We ran HSE12 on a (11-20)-oriented surface of FeCo6Pd (P3m1) (3.8 Å thick layer) and found that its calculated energy gap is 0.0 eV.